First-principles data

## AlB2-type holmium diboride (HoB2)
r2SCAN meta-GGA results
energy above hull: 0.0 meV/atom
states at Fermi level: 0.28 per eV per atom
unenhanced Sommerfeld coefficient: 1.98 mJ/(mol K²)
density: 8.69 g/cm³
experiment: density 8.72 g/cm³ (hexagonal)